Calculated properties

Crystal  Space group  Theory  Result
Y5HfN6  C2/m  r2SCAN  unit cell volume (Z = 2) 335.8 Å³; volume per atom 13.99 Å³
NbK6PSe8  R3, rhombohedral  r2SCAN  cell volume V (hexagonal axes, Z = 3) 1526 Å³
Zr-Ag-Ga compound ZrAgGa  C2/m, monoclinic  PBEsol  volume of the unit cell (12 atoms) 215.2 Å³; volume per atom 17.93 Å³
V-Mn-Ir compound V4MnIr5  P4/mmm, tetragonal  MACE-MPA-0 (machine-learned potential)  conventional cell volume (Z = 1) 138.7 Å³
Ba4KSb3O  I4/mcm, tetragonal  r²SCAN+D3(BJ)-ATM  unit cell volume 1298 Å³; number of formula units Z 4; volume per atom 36.07 Å³
HfN  P-6m2  WC  unit cell volume (2 atoms) 23.55 Å³
cubic Laves phase Ir2Sc  -  HSE06+D3  unit cell volume (Z = 8) 381.8 Å³
Cu7Ni  Fm-3m  GFN1-xTB (tight binding)  cell volume V (32 atoms) 436.1 Å³